Within hybrid DFT (HSE06), FeZr2Hf4As2 (Amm2) (ε = -3% along [010], all other strain components zero) is found to have a calculated VBM–CBM gap of 0.00 eV.
Within DFT (r2SCAN), HfScSi (P4/nbm) is found to have a calculated VBM–CBM gap of 0.00 eV.
Y3GaO (Pm-3m) was studied in DFT (PBEsol), where its calculated VBM–CBM gap equals 0.00 eV.
Within DD-PBE0, SrPdP2O6 (R3) is found to have a calculated VBM–CBM gap of 3.79 eV.
Within DFT (r2SCAN), Ta3IrK2O12 (R-3m) is found to have a calculated VBM–CBM gap of 0.00 eV.
Within hybrid DFT (HSE06), Al5P2AsSb2 (Imm2) (external pressure of 6 GPa) is found to have a calculated VBM–CBM gap of 1.42 eV.
Within DFT (PBEsol), Na2Pt3O4 (Immm) is found to have a calculated VBM–CBM gap of 0.42 eV.
Within hybrid DFT (HSE06), GaPtBiO6 (P-31c) is found to have a calculated VBM–CBM gap of 0.10 eV.
Within hybrid DFT (HSE06), C10H6O4 (P21/c) is found to have a calculated VBM–CBM gap of 2.51 eV.
Within GAM, Pt3VS3Se5 (Cm) is found to have a calculated VBM–CBM gap of 0.00 eV.
Within hybrid DFT (HSE06), Sc2CsCl7 (P21/m) is found to have a calculated VBM–CBM gap of 4.69 eV.
Pd3Ru2Sb5 (Pnma) was studied in r2SCAN+rVV10, where its calculated VBM–CBM gap equals 0.00 eV.
AuCr2S4 (Fd-3m) was studied in hybrid DFT (HSE06), where its calculated VBM–CBM gap equals 0.00 eV.
Within r2SCAN+U+rVV10, Fe2CsCl6 (C2) is found to have a calculated VBM–CBM gap of 1.22 eV.
AlPdRh2Si2 (P212121) was studied in DFT (r2SCAN), where its calculated VBM–CBM gap equals 0.00 eV.
Within r2SCAN+SOC, K2PdClBr3 (Amm2) is found to have a calculated VBM–CBM gap of 1.38 eV.